{"formula": "MoCu3S4", "sg": "Ima2", "xc": "SevenNet-0 (machine-learned potential)", "remark": "doubtful: it relaxed to a cell whose proportions differ from the given one's by over 8%", "volume of the conventional unit cell (Z = 4) [Å³]": 620.1}
{"formula": "NbWMo2Se8", "sg": "Imm2", "xc": "rev-vdW-DF2", "volume of the conventional unit cell [Å³]": 500.0, "number of formula units Z": 2}
{"formula": "ZnTi", "sg": "P-6m2, No. 187", "xc": "DFT-r2SCAN", "volume of the conventional unit cell (Z = 3) [Å³]": 95.87, "volume per atom [Å³]": 15.98}
{"formula": "Ba6Mg5Zn", "sg": "Cmmm, No. 65", "xc": "DFT-r2SCAN", "volume of the conventional unit cell (24 atoms) [Å³]": 972.5, "volume per atom [Å³]": 40.52}
{"formula": "ZrS3", "sg": "P2_1/m, No. 11", "xc": "DFT-HSE06", "volume of the conventional unit cell [Å³]": 180.9, "number of atoms in the cell": 8}
{"formula": "In3Ga3P5As", "sg": "P3m1, No. 156", "xc": "DFT-r2SCAN", "volume of the conventional unit cell [Å³]": 280.5, "number of formula units Z": 1, "volume per atom [Å³]": 23.38}
{"formula": "W4GaC2", "sg": "Cmcm, No. 63", "xc": "DFT-r2SCAN", "volume of the conventional unit cell [Å³]": 357.3, "number of formula units Z": 4}
{"formula": "TiMn2", "sg": "P6_3/mmc, No. 194", "xc": "PET-OMat (a learned potential that was trained on PBE), at its own relaxed structure and not DFT's", "volume of the conventional unit cell [Å³]": 151.1, "number of formula units Z": 4}
{"formula": "Ba2SiS4", "sg": "P2_1/m, No. 11", "xc": "r²SCANh", "volume of the conventional unit cell [Å³]": 381.9, "number of formula units Z": 2}
{"formula": "Ti3Co3Ge2Si", "sg": "P-6, No. 174", "xc": "DFT-r2SCAN", "volume of the conventional unit cell (9 atoms) [Å³]": 119.1}
{"formula": "Ni3As2", "sg": "Imm2, No. 44", "xc": "r²SCAN+rVV10", "volume of the conventional unit cell [Å³]": 264.8, "number of formula units Z": 4, "volume per atom [Å³]": 13.24}
{"formula": "CaPdAgSn2", "sg": "C2, No. 5", "xc": "DFT-PBEsol", "volume of the conventional unit cell [Å³]": 697.3, "number of atoms in the cell": 30}
{"formula": "K3CrO8", "sg": "I-42m, No. 121", "xc": "vdW-DF2", "volume of the conventional unit cell (Z = 2) [Å³]": 359.4}
{"formula": "TaNbW2S8", "sg": "Pmm2, No. 25", "xc": "PBE+D3(BJ)", "volume of the conventional unit cell (12 atoms) [Å³]": 216.5}
{"formula": "RhCuAl", "sg": "P-3m1, No. 164", "xc": "DFT-HSE06", "volume of the conventional unit cell (Z = 2) [Å³]": 77.72}
{"formula": "CdHg3Zn2Se6", "sg": "P3m1", "xc": "DFT-r2SCAN", "volume of the conventional unit cell [Å³]": 324.6, "number of formula units Z": 1}
{"formula": "CoCuAl4O8", "sg": "F-43m, No. 216", "xc": "MACE-MPA-0 (machine-learned potential)", "volume of the conventional unit cell (Z = 4) [Å³]": 550.1, "volume per atom [Å³]": 9.822}
{"formula": "In4Al2NAs5", "sg": "Pm, No. 6", "xc": "rev-vdW-DF2", "volume of the conventional unit cell [Å³]": 299.4, "number of formula units Z": 1, "volume per atom [Å³]": 24.95}
{"formula": "Sr2CuGe3", "sg": "Fmmm", "xc": "DFT-r2SCAN", "volume of the conventional unit cell [Å³]": 1146, "number of formula units Z": 8}
{"formula": "Ba8Bi4OH2", "sg": "I4/mmm", "xc": "DFT-PBEsol", "volume of the conventional unit cell [Å³]": 1018, "number of atoms in the cell": 30}
{"formula": "WInO4", "sg": "P2_1/c, No. 14", "xc": "DFT-r2SCAN", "volume of the conventional unit cell (12 atoms) [Å³]": 144.8}
{"formula": "PtCu6", "sg": "R-3, No. 148", "xc": "MACE-MPA-0 (machine-learned potential)", "volume of the conventional unit cell (hexagonal axes, 21 atoms) [Å³]": 265.1}
{"formula": "C8H13NO3", "sg": "P-1, No. 2", "xc": "r²SCAN+rVV10", "volume of the conventional unit cell [Å³]": 402.0, "number of atoms in the cell": 50}
{"formula": "Pb2Cd2SeSTe2", "sg": "Pm", "xc": "DFT-HSE06", "volume of the conventional unit cell [Å³]": 224.9, "number of formula units Z": 1}